DFT results

compound, symmetry, system, theory, remark, result, experiment
CuAu-ordered GaSb0.5As0.5, -, "neutral arsenic vacancy defect, As-rich growth conditions", r²SCAN+rVV10, -, unrelaxed defect formation energy 3.81 eV, -
Cs3PdH5, P4/mbm, -, r²SCAN shifted to the HSE06 gap, -, long-wavelength refractive index 1.81; electronic part of the relative permittivity (εel) 3.29; 589 nm refractive index 1.88; optical anisotropy Δn in the long-wavelength limit 0.028; optical anisotropy Δn (589 nm) 0.026; V-number 17, -
Hf1 Mo6 O24 Tl8, #12, -, r2SCAN, -, V/N 17.8 Å³ per atom, -
Be1 O3 Zn2, #44, "beryllium vacancy defect, optimal growth conditions for forming the defect", r²SCAN with HSE06 band edges, -, energy of defect formation with the Fermi level at the gap centre 3.16 eV, -
Br3 Cl2 F1 K6, #12, -, r²SCAN+rVV10, -, K–F nearest-neighbor distance 2.84 Å; K–Cl nearest-neighbor distance 3.10 Å; K–Br nearest-neighbor distance 3.17 Å, -
Co2 Fe1 N1 Ni1, #123, -, r2SCAN, -, theoretical density 7.936 g/cc; mean nearest-neighbour (NN) spacing 2.006 Å; lattice parameter a 3.685 Å; lattice constant c 3.797 Å; mean bond length between the Ni site and its 12 nearest neighbours 2.632 Å, -
Co1 Ni2 P2 S2 Zn2, #38, -, r²SCAN+rVV10, the magnetic order is undecided, net magnetic moment μ 0.03 μ_B/atom, -
D022 VPt3, I4/mmm, -, PBEsol, -, local spin moment on V 0.48 μ_B, "VPt3 (phase not stated): ordered moment = 1 μB (for V, 1.7 K, atomically ordered)"